Formula	Space group	Case	Functional	Remark	Result
cubic Laves phase MgCu2(111)/tetragonal CuAl2(110)	-	-	r2SCAN+rVV10	-	work of interfacial separation 3.41 J m-2; minimum interfacial distance 2.39 angstrom; contact potential difference Φ(MgCu2) − Φ(CuAl2) 0.0250 eV
PdB2O4	I-42d	V_Pd defect, on the 4a site, fractional coordinates 0, 0, 0	r2SCAN with HSE06 band edges	further charges may be stable	(-1/-2) level relative to the valence band maximum 1.26 eV; (-1/-2) level's depth below the conduction band minimum 1.67 eV
Bi3OBr7	P3m1	-	r2SCAN+rVV10	-	hole effective mass in the ab plane 1.2 m0; m*h,∥c 1.1 m0
RbAgZrTe2S	P21/m	-	r2SCAN+rVV10	-	me* (DOS) 1.1 m0; electron effective density of states (Nc) at 300 K 2.8e+19 per cm³; energy separation to the next conduction band 0.11 eV; hole effective mass 0.51 m0; hole DOS effective mass 0.89 m0; Nv at 300 K 2.1e+19 per cm³